Calculated properties

| formula | space group | functional | result |
|---|---|---|---|
| Sr₂Ca₃V₃O₁₃ (strontium calcium vanadium oxide) | No. 147 | r2SCAN+U | unit-cell volume 590.9 Å³; number of formula units Z 2 |
| marcasite ruthenium diphosphide | - | r2SCAN | unit cell volume 87.42 Å³; number of formula units Z 2 |
| Nb₂WMoSe₈ (niobium tungsten molybdenum selenide) | No. 25 | PBE+D3(BJ) | cell volume V 244.3 Å³; number of formula units Z 1; volume per atom 20.36 Å³ |
| YAgCuSi₂ (yttrium silver copper silicide) | No. 119 | r2SCAN | unit-cell volume (Z = 2) 170.2 Å³; volume per atom 17.02 Å³ |
| Li₃Tl₂Br₅ (lithium thallium bromide) | No. 12 | HSE06 | unit cell volume 569.7 Å³; number of formula units Z 2; volume per atom 28.49 Å³ |
| MnAlO₃ (manganese aluminum oxide) | No. 2 | r2SCAN+U | unit cell volume (Z = 2) 94.20 Å³; volume per atom 9.420 Å³ |
| magnesium chromate | No. 63 | r2SCAN+U | unit cell volume (24 atoms) 289.4 Å³ |
| Th2S3-type titanium(III) oxide | No. 62 | r2SCAN | unit cell volume 180.0 Å³; number of atoms in the cell 20; volume per atom 9.000 Å³ |